| Crystal | Space group | Functional | Volume of the conventional unit cell [Å³] | Number of formula units Z |
|---|---|---|---|---|
| Ti5Ru6As | Immm | r2SCAN | 340.8 | 2 |